Simulation summary

Na5HCl2F2 (C2/m) | GGA-PBEsol | unit cell volume (Z = 2): 331.8 Å³
La3Ir8Ag (R3m) | GGA-PBEsol | unit cell volume (hexagonal axes, 36 atoms): 655.9 Å³ | volume per atom: 18.22 Å³